Calculated properties

According to ωB97X, Kr (P63/mmc) (+2% uniaxial strain along [1-100], other dimensions held) has a computed E_g^dir of 12.91 eV. In the lab, unstrained Kr (solid, Fm-3m) shows a band gap of 11.6 eV (single crystal). At the r²SCAN+rVV10 level, ScPd3(110) (Pm-3m) on top of BeTe(110) (F-43m) (remark: this method failed a lab check: work of separation) shows an ideal work of separation of 1.89 J/m². According to DFT-r2SCAN, MgTa2Ir2 (P4/mbm) has a mean atomic volume of 17.3 Å^3/atom. According to DFT-r2SCAN, RbYS4 (P4/nbm) has a principal component of the electric field gradient at the sulfur site of 25.8 ×10²¹ V/m², a η_Q(S) of 0.06, a S quadrupolar coupling constant C_Q (absolute value) of 43.4 MHz and a highest NQR transition frequency for S of 21.7 MHz. At the r²SCAN+rVV10 level, Fm-3m BaSe(100) on F-43m InSb(100) shows an ideal work of separation of 0.57 J/m², a minimum interfacial distance of 2.77 angstrom and an interface dipole (ID) of -1.39 eV. According to DFT-r2SCAN, Th2N2Te (I4/mmm) has a computed minimum direct energy gap of 2.04 eV and a computed fundamental gap including spin–orbit effects of 1.76 eV. According to r²SCAN+U, a (110) slab of α-cobalt(II) sulfate (O termination above S and 2 O) has an E_surf of 0.79 J/m². At the r²SCAN+rVV10 level, EuSnI4 (P2/m) shows an E above hull of 5 meV/atom, a cohesive energy (E_coh) of 3.13 eV atom⁻¹, a density of 5.11 g cm⁻³ and a formation energy per atom including spin-orbit coupling of -1.163 eV atom⁻¹. According to r²SCAN + spin-orbit coupling, electrons as charge carriers in silver copper sulfide (Pnma) (remark: The undoped crystal's own electrons and holes change the coefficient by 10 μV/K or more up to 10¹⁸ per cm³ at 600 K and up to 10¹⁹ at 900 K, and the second set's often at heavier doping and lower temperature too. Those values hang on the gap, and on giving electrons and holes the same relaxation time. r2SCAN usually makes a gap too narrow) has a Seebeck coefficient (1e+18 cm⁻³ doping, 900 K) of -136 μV/K, a Seebeck coefficient (1e+19 cm⁻³ doping, 900 K) of -418 μV/K, a Seebeck coefficient (1e+20 cm⁻³ doping, 900 K) of -344 μV/K and a Seebeck coefficient (1e+21 cm⁻³ doping, 900 K) of -156 μV/K. At the r²SCAN+U level, V2SiO4 (Fd-3m) (temperature: 300) (remark: without scattering by spins) shows a maximum directional κ_L at 300 K from the r2SCAN+U phonon Boltzmann transport equation of 35.47 W/m-K, a directionally averaged isotopically pure lattice thermal conductivity κ_lat at 300 K from the Boltzmann transport equation with r²SCAN+U of 35.54 W/m-K, a κ_ph,a (300 K, r2SCAN+U BTE) of 35.47 W/m-K, a b-axis lattice thermal conductivity κ_l at T = 300 K from Boltzmann transport theory at the r²SCAN+U level of 35.47 W/m-K and a κ_ph ∥ c (300 K, BTE, r2SCAN with Hubbard U) of 35.47 W/m-K. According to DFT-HSE06, the point defect N_i in Na2Li(NH2)3 (P42/m) has a (0/+) donor level above the valence band of 1.41 eV, a (0/+) donor level below the conduction band of 2.58 eV, a (−/0) acceptor level above the valence band of 3.53 eV and a (−/0) acceptor level below the conduction band of 0.46 eV. At the HSE12s level, neutral vanadium on the molybdenum site (site 1 of 3) in VMo3Ge5Si3 (Pm) (simulation box of 24 atoms) shows a near-Fermi-level density of states (DOS, window half-width ≈ 0.4 eV) of 0.277 states/eV per atom. At the DFT-r2SCAN level, Y10IrAl3 (P63/mmc) shows an Y 4d orbital occupancy per atom of 2.0, an occupied Y 4d band center relative to the Fermi level of -1.39 eV, an Ir 5d orbital occupancy per atom of 8.0, an occupied Ir 5d band center relative to the Fermi level of -3.05 eV, an Al 3p orbital occupancy per atom of 2.4 and an occupied Al 3p band center relative to the Fermi level of -1.84 eV. At the DFT-PBEsol level, InAl3P2SbAs (Cm) (remark: doubtful) shows an average high-frequency dielectric constant of 10.74 and a n_avg (long-wavelength limit, mean over directions) of 3.278. At the ensemble Monte Carlo (on r²SCAN's valleys corrected by HSE06) level, CaGa2P2 (P63/mmc) shows a drift velocity of electrons in an electric field of 100 kV/cm of 1.10 10⁷ cm/s. At the rSCAN level, TaPdRhAl (I4/mmm) shows a computed E_g of 0.00 eV. At the r²SCAN-L level, GeSeS (P21/c) (2/2 SL) (remark: doubtful: it includes the strain energy of another functional's geometry) shows a formation energy of -0.32 eV atom⁻¹. According to HSE06 + spin-orbit coupling, p-type transport in molybdenum sulfide selenide (P-6m2) has a Seebeck coefficient (1e+18 cm⁻³ doping, 600 K) of 618 μV/K, a Seebeck coefficient (1e+19 cm⁻³ doping, 600 K) of 421 μV/K, a Seebeck coefficient (1e+20 cm⁻³ doping, 600 K) of 227 μV/K and a Seebeck coefficient (1e+21 cm⁻³ doping, 600 K) of 78 μV/K. At the r²SCAN+rVV10 level, Rb2PoSe4 (C2/m) shows a principal component of the electric field gradient at the rubidium site of -2.26 ×10²¹ V/m², a η_Q(Rb) of 0.70, a Rb quadrupolar coupling constant C_Q (absolute value) of 7.29 MHz, a highest NQR transition frequency for Rb of 3.93 MHz, a principal component of the electric field gradient at the polonium site of -240 ×10²¹ V/m² and a η_Q(Po) of 0.04. At the DFT-r2SCAN level, double perovskite Ba2ScSbO6 shows a highest NQR transition frequency for O of 1.49 MHz. According to r²SCAN + spin-orbit coupling, electrons as charge carriers in BaGaSnH (P3m1) (remark: The undoped crystal's own electrons and holes change the coefficient by 10 μV/K or more up to 10¹⁸ per cm³ at 900 K, and the second set's often at heavier doping and lower temperature too. Those values hang on the gap, and on giving electrons and holes the same relaxation time. r2SCAN usually makes a gap too narrow. HSE06 gives these bands a gap of 0.69 eV) has a maximum power factor divided by relaxation time at 300 K of 18 ×10¹⁰ W/(m K² s), a maximum power factor divided by relaxation time at 600 K of 49 ×10¹⁰ W/(m K² s) and a maximum power factor divided by relaxation time at 900 K of 85 ×10¹⁰ W/(m K² s). According to DFT-r2SCAN, FePt8Zn2 (C2/m) has a DOS at the Fermi level (SOC included) of 0.76 per eV per atom and a cohesive energy with SOC of 4.73 eV atom⁻¹. At the r²SCAN+rVV10 with HSE06 band edges level, P-3m1 SnS2(0001) on R-3m Bi2Se3(0001), fit 2 shows a valence band offset ΔE_v (positive if lower in the substrate) of -1.43 eV and a conduction band offset ΔE_c (positive if lower in the substrate) of 0.635 eV. According to r²SCAN+rVV10, amorphous Zr57Hf43 oxide (remark: a learned potential made the glass) has a Cahill-Pohl minimum thermal conductivity at 300 K of 0.99 W/m-K, a high-temperature limit of the Cahill-Pohl minimum thermal conductivity of 1.1 W/m-K, a longitudinal sound velocity of 5.31 km/s and a transverse elastic wave velocity of 2.73 km/s.